First-principles data

When NbCd3 (Pm-3m) is calculated with r2SCAN, the energy of formation is 0.10 eV per atom.
We ran r2SCAN on distrontium cuprate (Pmmm, No. 47) and found that its energy of formation is -2.29 eV per atom.
We ran PBEsol on Zr$_3$Ir$_2$PtAl$_3$ (P$\bar{6}$2m, No. 189) and found that its energy of formation is -0.97 eV per atom.
We ran rev-vdW-DF2 on NaSnP (P63mc) and found that its energy of formation is -0.34 eV per atom.
We ran r2SCAN on Cu$_2$SiO$_4$ (I4$_1$/amd, No. 141) and found that its energy of formation is -1.66 eV per atom.
We ran HSE06 on LiFeF$_4$ (Pbcn, No. 60) and found that its energy of formation is -2.81 eV per atom.
We ran r2SCAN on Sr$_3$Mg$_3$CuCd$_2$ (P$\bar{6}$2m, No. 189) and found that its energy of formation is -0.17 eV per atom.
When PdBe$_4$Zn (P6$_3$mc, No. 186) is calculated with r2SCAN, the energy of formation is -0.31 eV per atom.
We ran MS2 on Na$_2$NiF$_6$ (Fm$\bar{3}$m, No. 225) and found that its energy of formation is -2.18 eV per atom.
We ran r2SCAN+U on Cs2Co2O5 (C2/c) and found that its energy of formation is -1.20 eV per atom.
When K8OF3 (R-3m) is calculated with r2SCAN+rVV10, the energy of formation is -1.74 eV per atom.
When L10 PdZn (P4/mmm, No. 123) is calculated with r2SCAN, the energy of formation is -0.60 eV per atom.
We ran r2SCAN+U on manganese tellurite (Pnma, No. 62) and found that its energy of formation is -1.55 eV per atom.
We ran r2SCAN on BaY$_2$NiO$_5$ (Immm, No. 71) and found that its energy of formation is -3.06 eV per atom.
We ran r2SCAN on AuSb$_8$ (P$\bar{3}$m1, No. 164) and found that its energy of formation is 0.00 eV per atom.
We ran r2SCAN on ZrGeTe$_3$Se (P2$_1$/m, No. 11) and found that its energy of formation is -0.68 eV per atom.
We ran r2SCAN on Zr$_2$WGe$_2$ (P4/mbm, No. 127) and found that its energy of formation is -0.65 eV per atom.
When Hf$_3$Co$_2$RhSn$_3$ (P$\bar{6}$2m, No. 189) is calculated with r2SCAN, the energy of formation is -0.49 eV per atom.
When SrAu4Ga4 (P4/nbm) is calculated with r2SCAN, the energy of formation is -0.43 eV per atom.
We ran LAK on BaGa2H2 (P-3m1) (remark: doubtful: it includes the strain energy of another functional's geometry) and found that its energy of formation is -0.52 eV per atom.
When PtSnSe (Pca2$_1$, No. 29) is calculated with PBE, the energy of formation is -0.56 eV per atom.
When ReGaSi (P4/nmm, No. 129) is calculated with r2SCAN, the energy of formation is -0.33 eV per atom.
When Ga$_2$I$_3$ (R$\bar{3}$, No. 148) is calculated with r2SCAN+rVV10, the energy of formation is -0.39 eV per atom.
We ran r2SCAN on Heusler CuAuZn2 (Fm-3m) and found that its energy of formation is -0.15 eV per atom.
We ran r2SCANh on CsLu3O5 (Pnma) and found that its energy of formation is -3.44 eV per atom.
We ran r2SCAN on Ti$_4$MoAl$_4$ (P4/mmm, No. 123) and found that its energy of formation is -0.39 eV per atom.
We ran rev-vdW-DF2 on Ga2AsSeCl (Pmn21) and found that its energy of formation is -0.66 eV per atom.
We ran r2SCANh on K$_2$AgF$_6$ (C2/m, No. 12) and found that its energy of formation is -1.99 eV per atom.
We ran r2SCAN on Hf(CN2)2 (Pbcn) and found that its energy of formation is -0.63 eV per atom.
We ran r2SCAN on SrTl (Fd$\bar{3}$m, No. 227) (NM calculation) and found that its energy of formation is -0.18 eV per atom.
When CaBeC (P4$_2$/mmc, No. 131) is calculated with r2SCAN+rVV10, the energy of formation is -0.01 eV per atom.
We ran r2SCAN on MoGeSb (Pmmn, No. 59) and found that its energy of formation is 0.03 eV per atom.